Computed values

| Formula | Symmetry | System | Method | Remark | Result |
|---|---|---|---|---|---|
| La<sub>2</sub>MgNi<sub>3</sub>Ga<sub>4</sub> | P-4m2, tetragonal | - | r²SCAN | - | bare conduction-electron plasma energy E<sub>p</sub> 3.88 eV; smallest principal Drude plasma energy ħω_p 2.27 eV; lowest plasmon frequency 13.36 eV; −ε′/ε″ (633 nm) 0.46; solar absorptance at zero transmittance 38 %; T<sub>lum</sub> (film thickness 10 nm) 34 % |
| Ac<sub>3</sub>Ta<sub>2</sub>O<sub>2</sub>N<sub>5</sub> | I4/mmm, tetragonal | - | r2SCAN shifted to the HSE06 gap | - | theoretical offset of the absorption onset above the band gap 0.22 eV; direct-transition absorption onset at α = 10 × 10⁴ cm⁻¹ 2.58 eV; direct absorption coefficient at 589 nm 7.9 per μm; ideal solar cell efficiency for a 0.5 μm thick absorber with direct absorption only 26.0 % |
| Na<sub>2</sub>ReF<sub>7</sub> | C2/c, monoclinic | - | r²SCAN | - | VB1–VB2 splitting in the spin channel of the VBM 0.01 eV |
| LuY<sub>3</sub>O<sub>6</sub> | C2, monoclinic | native O interstitial (O<sub>i</sub>) | r2SCAN with HSE06 band edges | - | charge-state transition level (0/-2) referenced to the VBM 1.94 eV; charge-state transition level (0/-2) under the CBM 3.66 eV |
| L12 lanthanum tristannide | Pm-3m, cubic | - | r²SCAN | - | net magnetic moment μ 0.00 μ_B/atom |
| ordered InP<sub>0.5</sub>As<sub>0.5</sub> | P1, triclinic | - | optB88-vdW | - | theoretical E<sub>LUMO</sub> − E<sub>HOMO</sub> 0.067 eV |
| HfP2S6 | R3 | - | r²SCAN | signs depend on the cell's orientation | second harmonic generation (SHG) coefficient d<sub>22</sub> 7.35 pm/V; second harmonic generation (SHG) coefficient d<sub>33</sub> -0.77 pm/V; second harmonic generation (SHG) coefficient d<sub>31</sub> -0.62 pm/V; second harmonic generation (SHG) coefficient d<sub>11</sub> 0.31 pm/V |
| alpha-Ni2P2O7 | P21/c | at 300 K | r2SCAN+U | - | median mean free path (MFP) of heat-conducting phonons 42 nm; median heat-carrier speed 3.5 km s⁻¹; median lifetime of the phonons responsible for heat conduction 9.6 ps |